Calculated properties

crystal & space group & theory & result \\
\hline
Au1 Ba4 O1 & #11 & r2SCAN & d$_{NN}$(Ba–O) 2.49 angstrom; d$_{NN}$(Ba–Au) 3.31 angstrom \\
V5B6 & Cmmm & r2SCAN & Drude plasma frequency in the a direction 4.3 eV; ω$_p$ (E ∥ b) 4.5 eV; ω$_p$ (E ∥ c) 3.7 eV \\